Calculated properties

Sr2MgBi2 (space group Cmc2_1), for T = 600 K
functional: r2SCAN+rVV10
median mean free path of heat-carrying phonons: 13 nm
v_median of heat-carrying phonons: 1.5 km s⁻¹
median phonon scattering time for heat-carrying modes: 7.5 ps

FeCr2O4 (space group I41/amd), at 600 K
functional: r2SCAN+U
median mean free path of heat-carrying phonons: 36 nm
v_median of heat-carrying phonons: 3.7 km s⁻¹
median phonon scattering time for heat-carrying modes: 7.4 ps

Ba2Ta15O32 (space group R-3), for T = 300 K
functional: DFT (r2SCAN)
median mean free path of heat-carrying phonons: 28 nm
v_median of heat-carrying phonons: 1.9 km s⁻¹
median phonon scattering time for heat-carrying modes: 14 ps

Ba2GeTe5 (space group Cm), for T = 300 K
functional: r2SCAN+rVV10
median mean free path of heat-carrying phonons: 6.4 nm
v_median of heat-carrying phonons: 1.4 km s⁻¹
median phonon scattering time for heat-carrying modes: 4.2 ps

Cr3O4 (space group I4_1/amd), for T = 600 K
functional: r2SCAN+U
median mean free path of heat-carrying phonons: 47 nm
v_median of heat-carrying phonons: 3.8 km s⁻¹
median phonon scattering time for heat-carrying modes: 7.3 ps

SrGa4O7 (space group C2/c), at 600 K
functional: DFT (r2SCAN)
median mean free path of heat-carrying phonons: 15 nm
v_median of heat-carrying phonons: 2.6 km s⁻¹
median phonon scattering time for heat-carrying modes: 4.7 ps

Ag2MgF8 (space group P2_1/c), for T = 600 K
functional: DFT (r2SCAN)
median mean free path of heat-carrying phonons: 5.4 nm
v_median of heat-carrying phonons: 1.9 km s⁻¹
median phonon scattering time for heat-carrying modes: 2.6 ps

Ba2TiSnO6 (space group Fm-3m), for T = 600 K
functional: DFT (r2SCAN)
median mean free path of heat-carrying phonons: 18 nm
v_median of heat-carrying phonons: 3.3 km s⁻¹
median phonon scattering time for heat-carrying modes: 4.3 ps

NiCo5S8 (space group F-43m), for T = 600 K
functional: DFT (r2SCAN)
median mean free path of heat-carrying phonons: 38 nm
v_median of heat-carrying phonons: 3.2 km s⁻¹
median phonon scattering time for heat-carrying modes: 10 ps

Hf(AsO4)F (space group C2/m), for T = 300 K
functional: DFT (r2SCAN)
median mean free path of heat-carrying phonons: 27 nm
v_median of heat-carrying phonons: 3.0 km s⁻¹
median phonon scattering time for heat-carrying modes: 8.1 ps

BaRh(PO4)2 (space group C2/m), for T = 300 K
functional: DFT (r2SCAN)
median mean free path of heat-carrying phonons: 4.3 nm
v_median of heat-carrying phonons: 2.5 km s⁻¹
median phonon scattering time for heat-carrying modes: 1.9 ps

CuRhAsO6 (space group P-31c), for T = 600 K
functional: DFT (r2SCAN)
median mean free path of heat-carrying phonons: 7.8 nm
v_median of heat-carrying phonons: 3.6 km s⁻¹
median phonon scattering time for heat-carrying modes: 2.0 ps

AgVAsO6 (space group C2/c), for T = 300 K
functional: DFT (r2SCAN)
median mean free path of heat-carrying phonons: 32 nm
v_median of heat-carrying phonons: 2.8 km s⁻¹
median phonon scattering time for heat-carrying modes: 12 ps

GeSe (space group R-3m), at 300 K
functional: r2SCAN+rVV10
median mean free path of heat-carrying phonons: 35 nm
v_median of heat-carrying phonons: 2.0 km s⁻¹
median phonon scattering time for heat-carrying modes: 16 ps

Cu6TaNbSe8 (space group F-43m), at 300 K
functional: DFT (r2SCAN)
median mean free path of heat-carrying phonons: 150 nm
v_median of heat-carrying phonons: 1.9 km s⁻¹
median phonon scattering time for heat-carrying modes: 74 ps

K2NaGaAs2 (space group Ibam), at 300 K
functional: r2SCAN+rVV10
median mean free path of heat-carrying phonons: 19 nm
v_median of heat-carrying phonons: 1.9 km s⁻¹
median phonon scattering time for heat-carrying modes: 8.6 ps

MgIrTaO6 (space group P42nm), at 300 K
functional: DFT (r2SCAN)
median mean free path of heat-carrying phonons: 71 nm
v_median of heat-carrying phonons: 3.1 km s⁻¹
median phonon scattering time for heat-carrying modes: 23 ps

Ca2CuO3 (space group Immm), for T = 600 K
functional: DFT (r2SCAN)
median mean free path of heat-carrying phonons: 8.1 nm
v_median of heat-carrying phonons: 3.8 km s⁻¹
median phonon scattering time for heat-carrying modes: 2.0 ps

VBr3 (space group P-1), for T = 300 K
functional: r2SCAN+U+rVV10
median mean free path of heat-carrying phonons: 17 nm
v_median of heat-carrying phonons: 1.7 km s⁻¹
median phonon scattering time for heat-carrying modes: 8.9 ps

BaCa2As2 (space group P-3m1), for T = 600 K
functional: r2SCAN+rVV10
median mean free path of heat-carrying phonons: 16 nm
v_median of heat-carrying phonons: 2.2 km s⁻¹
median phonon scattering time for heat-carrying modes: 6.5 ps

Li2MoO3(TeO3) (space group P2_1/c), for T = 300 K
functional: DFT (r2SCAN)
median mean free path of heat-carrying phonons: 20 nm
v_median of heat-carrying phonons: 2.5 km s⁻¹
median phonon scattering time for heat-carrying modes: 6.9 ps

monoclinic double perovskite Lu2NiMnO6, for T = 300 K
functional: r2SCAN+U
median mean free path of heat-carrying phonons: 66 nm
v_median of heat-carrying phonons: 2.9 km s⁻¹
median phonon scattering time for heat-carrying modes: 19 ps

Sc3SbTe3 (space group I4_132), for T = 300 K
functional: r2SCAN+rVV10
median mean free path of heat-carrying phonons: 43 nm
v_median of heat-carrying phonons: 1.9 km s⁻¹
median phonon scattering time for heat-carrying modes: 23 ps

corundum-type Rh2O3, for T = 300 K
functional: DFT (r2SCAN)
median mean free path of heat-carrying phonons: 170 nm
v_median of heat-carrying phonons: 3.7 km s⁻¹
median phonon scattering time for heat-carrying modes: 40 ps